DFT results

- C24H28B2CaN16O2 in P-1, no. 2: r2SCAN+rVV10 effective electron mass at 12° to the [101] direction 3.8 m0, effective electron mass at 12° to the [011] direction 5.4 m0, effective electron mass at 14° to the [110] direction 13 m0
- BaSrCdSbP in Cmc2_1, no. 36: r2SCAN+rVV10 electron effective mass along c 0.20 m0, electron effective mass along [100] 0.26 m0, electron effective mass along b 0.26 m0
- NaPbBiO3 in P2_1/m, no. 11: r2SCAN+rVV10 electron effective mass along b 0.41 m0, conduction-band effective mass at 7° from the a axis 1.1 m0, electron effective mass along a direction 7° from the reciprocal axis c* 2.6 m0
- K2ReF7 in C2/c, no. 15: r2SCAN meta-GGA electron effective mass along b 48 m0
- RbK3(SO4)2 in P-3m1, no. 164: r2SCAN meta-GGA electron mass m* in the basal (ab) plane 0.66 m0, electron effective mass along c 0.65 m0
- K(H2SO4)(HSO4) in P2_1/c, no. 14: r2SCAN meta-GGA effective mass of electrons along the ab-plane normal 0.55 m0, electron effective mass along b 0.58 m0, electron effective mass along [100] 0.60 m0
- Tl2Sn2S5 in C2/c: r2SCAN+rVV10 electron effective mass me* at 4° from c 0.36 m0, electron mass in a direction 4° away from the perpendicular to the b–c plane 2.2 m0, electron effective mass along b 3.0 m0
- LiTlDyCl5 in C2/c, no. 15: r2SCAN+rVV10 effective electron mass at 5° to the [10−1] direction 0.83 m0, effective electron mass at 13° to the [101] direction 2.8 m0, electron effective mass along b 5.7 m0
- Ba3ScB9O18 in P6_3/m, no. 176: r2SCAN meta-GGA electron mass m* in the basal (ab) plane 17 m0
- CdSeO3 in Pnma, no. 62: r2SCAN meta-GGA electron effective mass along c 0.69 m0, electron effective mass along b 0.93 m0, electron effective mass along [100] 1.1 m0
- Ca5Au2N4 in P4/ncc: r2SCAN meta-GGA electron mass m* in the basal (ab) plane 0.72 m0, electron effective mass along c 3.4 m0
- Tl2HgF8 in C2/m: r2SCAN meta-GGA effective electron mass at 2° to the [10−1] direction 0.34 m0, electron effective mass along b 0.41 m0, electron effective mass along a direction 25° from the reciprocal axis c* 0.48 m0